With r2SCAN, we obtain for SnNF [P4/nmm, No. 129] a unit cell volume (Z = 2) of 79.50 Å³.
With HSE06, we obtain for RhC6N6H3 [P-31m, No. 162] a unit cell volume (16 atoms) of 221.0 Å³ and a volume per atom of 13.81 Å³.
With r2SCAN, we obtain for SnS2 [I-4, No. 82] a unit cell volume (30 atoms) of 1251 Å³ and a volume per atom of 41.69 Å³.
Calculations on LaAl3Ge3 [R-3] with r2SCAN+rVV10 yield a unit cell volume (hexagonal axes) of 978.6 Å³, a number of atoms in the cell of 42 and a volume per atom of 23.30 Å³.